Simulation summary

We ran r²SCAN+U on Cr2NpO8Pa (space group C2) and found that its hole mass (at 9° from the normal to the ab plane) is 2.2 m_e, its hole mass (at 9° from a) is 2.9 m_e and its hole mass (along b) is 4.0 m_e.
When LiTaO3 (space group R-3c) is calculated with r2SCAN, the hole mass (in the ab plane) is 2.9 m_e and the hole mass (along c) is 2.1 m_e.
We ran r2SCAN on In2NaO6Sb (space group R3) and found that its hole mass (in the ab plane) is 4.8 m_e and its hole mass (along c) is 7.9 m_e.
When AgO2Pd (space group Pmna) is calculated with r2SCAN, the hole mass (along a) is 0.94 m_e, the hole mass (along c) is 1.4 m_e and the hole mass (along b) is 2.4 m_e.